First-principles data

Ba8Au4AsP3 in Pm-3m, temperature: 600, bands: hse06, carriers: holes, doping: 19 by AMSET without the carriers' screening of phonons (r²SCAN's bands fitted to HSE06's, with spin-orbit coupling) → Seebeck coefficient calculated with AMSET at 600 K and a hole concentration of 10¹⁹ cm⁻³ 439 uV/K, maximum p-type power factor at 600 K from AMSET 81.5 μW/(cm K²), maximum p-type power factor along the best axis at 600 K from AMSET 81.5 μW/(cm K²), p-type power factor anisotropy at 600 K (AMSET, best-axis peak over worst-axis value at the same doping) 1.0, peak p-type ZT at 600 K with an assumed lattice thermal conductivity 1.24
sulvanite copper niobium selenide in P-43m, temperature: 600, bands: hse06, carriers: holes, doping: 19 by AMSET without the carriers' screening of phonons (r²SCAN's bands fitted to HSE06's, with spin-orbit coupling) → Seebeck coefficient calculated with AMSET at 600 K and a hole concentration of 10¹⁹ cm⁻³ 438 uV/K, maximum p-type power factor at 600 K from AMSET 31.8 μW/(cm K²), maximum p-type power factor along the best axis at 600 K from AMSET 31.8 μW/(cm K²), p-type power factor anisotropy at 600 K (AMSET, best-axis peak over worst-axis value at the same doping) 1.0, peak p-type ZT at 600 K with an assumed lattice thermal conductivity 1.15
indium monosulfide (InS) in Pbca, temperature: 600, bands: hse06, carriers: holes, doping: 19 by AMSET without the carriers' screening of phonons (r²SCAN's bands fitted to HSE06's, with spin-orbit coupling) → Seebeck coefficient calculated with AMSET at 600 K and a hole concentration of 10¹⁹ cm⁻³ 415 uV/K, maximum p-type power factor at 600 K from AMSET 3.6 μW/(cm K²), maximum p-type power factor along the best axis at 600 K from AMSET 4.1 μW/(cm K²), p-type power factor anisotropy at 600 K (AMSET, best-axis peak over worst-axis value at the same doping) 1.7, peak p-type ZT at 600 K with an assumed lattice thermal conductivity 0.19